Computed values

With PW91, we obtain for CsCl-type FeAl a cell volume (Z = 1) of 23.72 Å³ and a volume per atom of 11.86 Å³.

With DFT (r2SCAN), we obtain for Si4O7 (C2/c) a cell volume V (44 atoms) of 484.0 Å³ and a volume per atom of 11.00 Å³.

Calculations on Nb2AuC (R3m) with r2SCAN+SOC yield a cell volume V (hexagonal axes) of 178.8 Å³ and a number of formula units Z of 3.

Calculations on the ruthenium silicide RuSi3 (P-1) with DFT (r2SCAN) yield a cell volume (80 atoms) of 1311 Å³.

Calculations on the zirconium nitride Zr4N3 (R-3m) with PET-MAD-S 1.6 (machine-learned potential) yield a unit-cell volume (hexagonal axes, 21 atoms) of 297.8 Å³ and a volume per atom of 14.18 Å³.

With r2SCAN+U+rVV10, we obtain for the rubidium chromium chloride RbCr2Cl5 (Cmmm) a unit cell volume (Z = 2) of 407.5 Å³ and a volume per atom of 25.47 Å³.

Calculations on BiTeI (P-3m1) with rev-vdW-DF2 yield a volume of the unit cell of 229.9 Å³ and a number of atoms in the cell of 6.

Calculations on the potassium strontium cadmium bromide KSrCdBr5 (C2/c) with r2SCAN+rVV10 yield a unit cell volume of 1179 Å³ and a number of formula units Z of 4.

Calculations on Ga2GeO5 (Pnnm) with DFT (r2SCAN) yield a unit-cell volume (32 atoms) of 393.0 Å³ and a volume per atom of 12.28 Å³.

With r2SCAN+rVV10, we obtain for C4H12N18O4Zn (P21/c) a volume of the unit cell of 700.4 Å³ and a number of formula units Z of 2.

Calculations on Ru2SbAsS2 (P21) with hybrid DFT (HSE06) yield a unit cell volume of 205.0 Å³ and a number of formula units Z of 2.

With DFT (r2SCAN), we obtain for Ba3SrS2H4 (Cm) a unit-cell volume (20 atoms) of 493.5 Å³.